Calculated properties

When electron carriers in Bi(SO4)F (C2/m) is calculated with HSE06 + SOC, the Seebeck coefficient (1e+18 cm⁻³ doping, 300 K) is -574 uV/K, the Seebeck coefficient (1e+19 cm⁻³ doping, 300 K) is -376 uV/K, the Seebeck coefficient (1e+20 cm⁻³ doping, 300 K) is -189 uV/K and the Seebeck coefficient (1e+21 cm⁻³ doping, 300 K) is -53 uV/K. We ran HSE06 + SOC on electron carriers in MgCd2S3 (Imm2) and found that its Seebeck coefficient (1e+18 cm⁻³ doping, 300 K) is -298 uV/K, its Seebeck coefficient (1e+19 cm⁻³ doping, 300 K) is -124 uV/K and its Seebeck coefficient (1e+20 cm⁻³ doping, 300 K) is -33 uV/K. We ran r²SCAN + SOC on electrons in Bi2TeI (R-3m) (remark: The undoped crystal's own electrons and holes change the coefficient by 10 μV/K or more up to 10²⁰ per cm³ at 300 K, up to 10²⁰ at 600 K and up to 10²⁰ at 900 K, and the second set's often at heavier doping and lower temperature too. Those values hang on the overlap, and on giving electrons and holes the same relaxation time. r2SCAN can close a real gap. HSE06 gives these bands no gap) and found that its Seebeck coefficient (1e+19 cm⁻³ doping, 300 K) is -15 uV/K and its Seebeck coefficient (1e+20 cm⁻³ doping, 300 K) is -52 uV/K. When p-type carriers in Ag2MgSnS4 (I-4) is calculated with HSE06 + SOC, the Seebeck coefficient (1e+18 cm⁻³ doping, 300 K) is 545 uV/K, the Seebeck coefficient (1e+19 cm⁻³ doping, 300 K) is 351 uV/K, the Seebeck coefficient (1e+20 cm⁻³ doping, 300 K) is 188 uV/K and the Seebeck coefficient (1e+21 cm⁻³ doping, 300 K) is 79 uV/K. When p-type carriers in LaAg3Se3 (R-3) is calculated with HSE06 + SOC, the Seebeck coefficient (1e+18 cm⁻³ doping, 300 K) is 400 uV/K, the Seebeck coefficient (1e+19 cm⁻³ doping, 300 K) is 214 uV/K, the Seebeck coefficient (1e+20 cm⁻³ doping, 300 K) is 110 uV/K and the Seebeck coefficient (1e+21 cm⁻³ doping, 300 K) is 59 uV/K. When p-type carriers in Na3RhH6 (Pnma) is calculated with r²SCAN + SOC (remark: The holes are so heavy that they may hop rather than move in bands, which the calculation assumes), the Seebeck coefficient (1e+18 cm⁻³ doping, 300 K) is 820 uV/K, the Seebeck coefficient (1e+19 cm⁻³ doping, 300 K) is 622 uV/K, the Seebeck coefficient (1e+20 cm⁻³ doping, 300 K) is 423 uV/K and the Seebeck coefficient (1e+21 cm⁻³ doping, 300 K) is 221 uV/K. When electron carriers in LaInTeO6 (P-31c) is calculated with HSE06 + SOC, the Seebeck coefficient (1e+18 cm⁻³ doping, 300 K) is -393 uV/K, the Seebeck coefficient (1e+19 cm⁻³ doping, 300 K) is -203 uV/K and the Seebeck coefficient (1e+20 cm⁻³ doping, 300 K) is -65 uV/K. When p-type carriers in BiRuSe (P2_1/c) is calculated with HSE06 + SOC, the Seebeck coefficient (1e+18 cm⁻³ doping, 300 K) is 491 uV/K, the Seebeck coefficient (1e+19 cm⁻³ doping, 300 K) is 304 uV/K, the Seebeck coefficient (1e+20 cm⁻³ doping, 300 K) is 157 uV/K and the Seebeck coefficient (1e+21 cm⁻³ doping, 300 K) is 56 uV/K. We ran HSE06 + SOC on electron carriers in ZnAl2TeSe3 (P1) and found that its Seebeck coefficient (1e+18 cm⁻³ doping, 300 K) is -318 uV/K, its Seebeck coefficient (1e+19 cm⁻³ doping, 300 K) is -142 uV/K and its Seebeck coefficient (1e+20 cm⁻³ doping, 300 K) is -59 uV/K. When electron carriers in CuAuAl2Te4 (I-4) is calculated with HSE06 + SOC, the Seebeck coefficient (1e+18 cm⁻³ doping, 300 K) is -231 uV/K, the Seebeck coefficient (1e+19 cm⁻³ doping, 300 K) is -82 uV/K and the Seebeck coefficient (1e+20 cm⁻³ doping, 300 K) is -66 uV/K. When p-type carriers in SrO (Pm-3m) is calculated with HSE06 + SOC, the Seebeck coefficient (1e+18 cm⁻³ doping, 300 K) is 646 uV/K, the Seebeck coefficient (1e+19 cm⁻³ doping, 300 K) is 449 uV/K, the Seebeck coefficient (1e+20 cm⁻³ doping, 300 K) is 259 uV/K and the Seebeck coefficient (1e+21 cm⁻³ doping, 300 K) is 111 uV/K. When p-type carriers in Ba3YScS6 (R-3c) is calculated with HSE06 + SOC, the Seebeck coefficient (1e+18 cm⁻³ doping, 300 K) is 640 uV/K, the Seebeck coefficient (1e+19 cm⁻³ doping, 300 K) is 444 uV/K, the Seebeck coefficient (1e+20 cm⁻³ doping, 300 K) is 260 uV/K and the Seebeck coefficient (1e+21 cm⁻³ doping, 300 K) is 121 uV/K. We ran r²SCAN + SOC on electron carriers in La4TiO4Se4 (C2/m) (remark: The undoped crystal's own electrons and holes change the coefficient by 10 μV/K or more up to 10¹⁸ per cm³ at 600 K and up to 10¹⁹ at 900 K, and the second set's often at heavier doping and lower temperature too. Those values hang on the gap, and on giving electrons and holes the same relaxation time. r2SCAN usually makes a gap too narrow. HSE06 gives these bands a gap of 1.42 eV) and found that its Seebeck coefficient (1e+18 cm⁻³ doping, 300 K) is -609 uV/K, its Seebeck coefficient (1e+19 cm⁻³ doping, 300 K) is -411 uV/K, its Seebeck coefficient (1e+20 cm⁻³ doping, 300 K) is -212 uV/K and its Seebeck coefficient (1e+21 cm⁻³ doping, 300 K) is -12 uV/K. When electron carriers in Ca2Ga2SiO6(OH)2 (I-42m) is calculated with HSE06 + SOC, the Seebeck coefficient (1e+18 cm⁻³ doping, 300 K) is -392 uV/K, the Seebeck coefficient (1e+19 cm⁻³ doping, 300 K) is -202 uV/K and the Seebeck coefficient (1e+20 cm⁻³ doping, 300 K) is -63 uV/K. We ran r²SCAN + SOC on p-type carriers in Mg2WO5 (Cmcm) and found that its Seebeck coefficient (1e+18 cm⁻³ doping, 300 K) is 597 uV/K, its Seebeck coefficient (1e+19 cm⁻³ doping, 300 K) is 400 uV/K, its Seebeck coefficient (1e+20 cm⁻³ doping, 300 K) is 212 uV/K and its Seebeck coefficient (1e+21 cm⁻³ doping, 300 K) is 76 uV/K. We ran HSE06 + SOC on p-type carriers in diopside-type CaMgGe2O6 and found that its Seebeck coefficient (1e+18 cm⁻³ doping, 300 K) is 673 uV/K, its Seebeck coefficient (1e+19 cm⁻³ doping, 300 K) is 475 uV/K, its Seebeck coefficient (1e+20 cm⁻³ doping, 300 K) is 281 uV/K and its Seebeck coefficient (1e+21 cm⁻³ doping, 300 K) is 115 uV/K. We ran HSE06 + SOC on p-type carriers in Ag2MgSnTe4 (I-4) and found that its Seebeck coefficient (1e+18 cm⁻³ doping, 300 K) is 441 uV/K, its Seebeck coefficient (1e+19 cm⁻³ doping, 300 K) is 256 uV/K, its Seebeck coefficient (1e+20 cm⁻³ doping, 300 K) is 108 uV/K and its Seebeck coefficient (1e+21 cm⁻³ doping, 300 K) is 34 uV/K. When holes in CaInBr3 (Cmcm) is calculated with HSE06 + SOC, the Seebeck coefficient (1e+18 cm⁻³ doping, 300 K) is 544 uV/K, the Seebeck coefficient (1e+19 cm⁻³ doping, 300 K) is 348 uV/K and the Seebeck coefficient (1e+20 cm⁻³ doping, 300 K) is 166 uV/K. When electron carriers in Nb3TeCl7 (P-3m1) is calculated with r²SCAN + SOC (remark: The undoped crystal's own electrons and holes change the coefficient by 10 μV/K or more up to 10¹⁸ per cm³ at 600 K and up to 10¹⁹ at 900 K, and the second set's often at heavier doping and lower temperature too. Those values hang on the gap, and on giving electrons and holes the same relaxation time. r2SCAN usually makes a gap too narrow. HSE06 gives these bands a gap of 1.57 eV; The electrons are so heavy that they may hop rather than move in bands, which the calculation assumes), the Seebeck coefficient (1e+18 cm⁻³ doping, 300 K) is -746 uV/K, the Seebeck coefficient (1e+19 cm⁻³ doping, 300 K) is -548 uV/K, the Seebeck coefficient (1e+20 cm⁻³ doping, 300 K) is -350 uV/K and the Seebeck coefficient (1e+21 cm⁻³ doping, 300 K) is -154 uV/K. When p-type carriers in CaSiF6 (Fm-3m) is calculated with HSE06 + SOC (remark: The holes are so heavy that they may hop rather than move in bands, which the calculation assumes), the Seebeck coefficient (1e+18 cm⁻³ doping, 300 K) is 843 uV/K, the Seebeck coefficient (1e+19 cm⁻³ doping, 300 K) is 645 uV/K, the Seebeck coefficient (1e+20 cm⁻³ doping, 300 K) is 446 uV/K and the Seebeck coefficient (1e+21 cm⁻³ doping, 300 K) is 248 uV/K. When holes in Cu6SnWS8 (F-43m) is calculated with r²SCAN + SOC (remark: The undoped crystal's own electrons and holes change the coefficient by 10 μV/K or more up to 10¹⁸ per cm³ at 600 K and up to 10¹⁹ at 900 K, and the second set's often at heavier doping and lower temperature too. Those values hang on the gap, and on giving electrons and holes the same relaxation time. r2SCAN usually makes a gap too narrow. HSE06 gives these bands a gap of 1.60 eV), the Seebeck coefficient (1e+18 cm⁻³ doping, 300 K) is 623 uV/K, the Seebeck coefficient (1e+19 cm⁻³ doping, 300 K) is 426 uV/K, the Seebeck coefficient (1e+20 cm⁻³ doping, 300 K) is 240 uV/K and the Seebeck coefficient (1e+21 cm⁻³ doping, 300 K) is 86 uV/K. We ran HSE06 + SOC on electron carriers in ScIrSi (Pnma) and found that its Seebeck coefficient (1e+18 cm⁻³ doping, 300 K) is 11 uV/K, its Seebeck coefficient (1e+19 cm⁻³ doping, 300 K) is 10 uV/K, its Seebeck coefficient (1e+20 cm⁻³ doping, 300 K) is 5 uV/K and its Seebeck coefficient (1e+21 cm⁻³ doping, 300 K) is -39 uV/K. We ran HSE06 + SOC on electron carriers in Ge2OF4 (Cc) and found that its Seebeck coefficient (1e+18 cm⁻³ doping, 300 K) is -589 uV/K, its Seebeck coefficient (1e+19 cm⁻³ doping, 300 K) is -392 uV/K, its Seebeck coefficient (1e+20 cm⁻³ doping, 300 K) is -200 uV/K and its Seebeck coefficient (1e+21 cm⁻³ doping, 300 K) is -50 uV/K. We ran HSE06 + SOC on holes in Bi3ScS6 (P21/m) and found that its Seebeck coefficient (1e+18 cm⁻³ doping, 300 K) is 508 uV/K, its Seebeck coefficient (1e+19 cm⁻³ doping, 300 K) is 312 uV/K, its Seebeck coefficient (1e+20 cm⁻³ doping, 300 K) is 134 uV/K and its Seebeck coefficient (1e+21 cm⁻³ doping, 300 K) is 46 uV/K. We ran r²SCAN + SOC on p-type carriers in SrLaTa2O3N3 (P1) and found that its Seebeck coefficient (1e+18 cm⁻³ doping, 300 K) is 638 uV/K, its Seebeck coefficient (1e+19 cm⁻³ doping, 300 K) is 440 uV/K, its Seebeck coefficient (1e+20 cm⁻³ doping, 300 K) is 245 uV/K and its Seebeck coefficient (1e+21 cm⁻³ doping, 300 K) is 75 uV/K. When electrons in CsPrS2 (R-3m) is calculated with r²SCAN + SOC, the Seebeck coefficient (1e+18 cm⁻³ doping, 300 K) is -522 uV/K, the Seebeck coefficient (1e+19 cm⁻³ doping, 300 K) is -326 uV/K, the Seebeck coefficient (1e+20 cm⁻³ doping, 300 K) is -146 uV/K and the Seebeck coefficient (1e+21 cm⁻³ doping, 300 K) is -39 uV/K. When p-type carriers in Ca4MgSe5 (R-3m) is calculated with r²SCAN + SOC, the Seebeck coefficient (1e+18 cm⁻³ doping, 300 K) is 472 uV/K, the Seebeck coefficient (1e+19 cm⁻³ doping, 300 K) is 282 uV/K, the Seebeck coefficient (1e+20 cm⁻³ doping, 300 K) is 121 uV/K and the Seebeck coefficient (1e+21 cm⁻³ doping, 300 K) is 35 uV/K. We ran r²SCAN + SOC on p-type carriers in Ag2SiTe3 (Cmc2_1) (remark: The undoped crystal's own electrons and holes change the coefficient by 10 μV/K or more up to 10¹⁹ per cm³ at 900 K, and the second set's often at heavier doping and lower temperature too. Those values hang on the gap, and on giving electrons and holes the same relaxation time. r2SCAN usually makes a gap too narrow. HSE06 gives these bands a gap of 1.12 eV) and found that its Seebeck coefficient (1e+18 cm⁻³ doping, 300 K) is 448 uV/K, its Seebeck coefficient (1e+19 cm⁻³ doping, 300 K) is 263 uV/K, its Seebeck coefficient (1e+20 cm⁻³ doping, 300 K) is 130 uV/K and its Seebeck coefficient (1e+21 cm⁻³ doping, 300 K) is 41 uV/K. We ran r²SCAN + SOC on electron carriers in Mg2ScSbO6 (R3) and found that its Seebeck coefficient (1e+18 cm⁻³ doping, 300 K) is -410 uV/K, its Seebeck coefficient (1e+19 cm⁻³ doping, 300 K) is -219 uV/K, its Seebeck coefficient (1e+20 cm⁻³ doping, 300 K) is -78 uV/K and its Seebeck coefficient (1e+21 cm⁻³ doping, 300 K) is -67 uV/K. We ran r²SCAN + SOC on electrons in MgZn3Se4 (I-42m) and found that its Seebeck coefficient (1e+18 cm⁻³ doping, 300 K) is -255 uV/K, its Seebeck coefficient (1e+19 cm⁻³ doping, 300 K) is -94 uV/K and its Seebeck coefficient (1e+20 cm⁻³ doping, 300 K) is -25 uV/K. When electron carriers in r-BS is calculated with r²SCAN + SOC, the Seebeck coefficient (1e+18 cm⁻³ doping, 300 K) is -650 uV/K, the Seebeck coefficient (1e+19 cm⁻³ doping, 300 K) is -452 uV/K, the Seebeck coefficient (1e+20 cm⁻³ doping, 300 K) is -259 uV/K and the Seebeck coefficient (1e+21 cm⁻³ doping, 300 K) is -88 uV/K. When electron carriers in BaY2Si3O10 (P2_1/m) is calculated with HSE06 + SOC, the Seebeck coefficient (1e+18 cm⁻³ doping, 300 K) is -393 uV/K, the Seebeck coefficient (1e+19 cm⁻³ doping, 300 K) is -203 uV/K and the Seebeck coefficient (1e+20 cm⁻³ doping, 300 K) is -67 uV/K.